{"formula": "V3N2", "sg": "R-3c, no. 167", "xc": "isotropic Eliashberg theory in r²SCAN", "superconducting T_c within the isotropic approximation to Eliashberg theory [K]": 9.9}
{"formula": "hexagonal Pd2Ge", "sg": "P-62m, no. 189", "xc": "isotropic Eliashberg theory in PBEsol", "superconducting T_c within the isotropic approximation to Eliashberg theory [K]": 0.0}
{"formula": "Ti8CN7", "sg": "Fm-3m", "xc": "isotropic Eliashberg theory in r²SCAN", "superconducting T_c within the isotropic approximation to Eliashberg theory [K]": 6.9}
{"formula": "Tb2ScSe3", "sg": "P-3m1", "xc": "isotropic Eliashberg theory in r²SCAN", "superconducting T_c within the isotropic approximation to Eliashberg theory [K]": 6.3}
{"formula": "La2Pd6Zn", "sg": "P-3m1, no. 164", "xc": "isotropic Eliashberg theory in r²SCAN", "superconducting T_c within the isotropic approximation to Eliashberg theory [K]": 0.0}